LaPt2In in R-3m by r2SCAN meta-GGA => interband part of Im ε(ω) at a photon energy of 0.5 eV 55, interband part of Im ε(ω) at a photon energy of 0.75 eV 45, interband part of Im ε(ω) at a photon energy of 1 eV 26, interband part of Im ε(ω) at a photon energy of 1.25 eV 18, interband part of Im ε(ω) at a photon energy of 1.5 eV 17, interband part of Im ε(ω) at a photon energy of 2 eV 11
WSnS₂Se₂ in Cm, No. 8 by rVV10 (remark: without LO-TO splitting) => highest-frequency Γ mode without LO–TO splitting 338 cm^-1
LaNiAl₅ in P4/mmm, No. 123 by r2SCAN meta-GGA => Re εr at 633 nm wavelength 7.3, absorptive part ε2 of the complex permittivity for 633 nm light 21
CeHS in P6₃/mmc, No. 194 by r2SCAN shifted to the HSE06 gap => ordinary index no at 589 nm (E ⊥ c) 2.84, refractive index along the c axis at 589 nm 2.64
PbCrF₆ in R3̄m, No. 166 by DFT (PBEsol) => cell volume per atom 12.6 Å³/atom
ZnSc₄Se₃ in Cmmm, No. 65 by r2SCAN meta-GGA => lightness (L*) 69, CIELAB a* 3, b* value 6, chroma (C*ab) 7
CaFe₂Ge₂ in C2/m, No. 12 by r2SCAN meta-GGA => max. atomic-sphere spin moment ms 2.68 μ_B
Mo₂SiGe₃ in Cm, No. 8, neutral Ge vacancy defect (VGe) (next to 5 Ge and 5 Mo), 36-atom supercell, referenced to the pure elements by GAM (remark: doubtful: it includes the strain energy of another functional's geometry) => defect formation energy 3.62 eV
Rb₄Pd₂AsP₃ in Pm, No. 6 by DFT (PBEsol) => formation energy -0.51 eV atom⁻¹
Y₃Ag₂Al₄ in C2/m, No. 12 by r2SCAN meta-GGA (remark: metallic, and in good metals electrons carry most of the heat) => bulk-to-shear modulus ratio 1.52, vl 5.41 km s⁻¹, shear wave velocity 3.20 km s⁻¹, average speed of sound 3.55 km s⁻¹, ΘD 380 K, minimal lattice thermal conductivity (k_min) 0.85 W/m·K
Ag₂HgSiSe₂S₂ in C2, No. 5, n-type carriers by HSE06 + spin-orbit coupling => thermoelectric power at 900 K and a carrier density of 1e+18 cm⁻³ -430 μV/K, thermoelectric power at 900 K and a carrier density of 1e+19 cm⁻³ -240 μV/K, thermoelectric power at 900 K and a carrier density of 1e+20 cm⁻³ -102 μV/K
Zn2P2S6 in R-3 by optB86b-vdW => sliding energy barrier 1.28 meV/Å^2
clinobarylite (BaBe₂Si₂O₇), interstitial O (Oᵢ) by r2SCAN with HSE06 band edges => trap level Et − Ev (+2/+1) 0.40 eV, trap depth Ec − Et (+2/+1) 7.23 eV, trap level Et − Ev (+1/0) 1.22 eV, trap depth Ec − Et (+1/0) 6.42 eV, trap level Et − Ev (0/-1) 3.48 eV, trap depth Ec − Et (0/-1) 4.15 eV
HfRh3Zn2 in P-3m1 by r2SCAN meta-GGA => lightness (L*) 76, CIELAB a* 1, b* value 2, chroma (C*ab) 2
Sr₃CaO₄ in Pm3̄m, No. 221 by r2SCAN meta-GGA => conduction-band Fröhlich electron–phonon coupling constant 3.27, e⁻ polaron binding energy 173 meV, electron-polaron mass m_pol 1.1 m0, αh 5.33, polaron binding energy Ep (holes) 293 meV, effective LO phonon energy ħω_LO 51 meV
Y₂Ni₃Al₅ in Cmc2₁, No. 36 by r2SCAN meta-GGA => avg. Im ε_inter for λ from 800 to 2500 nm 40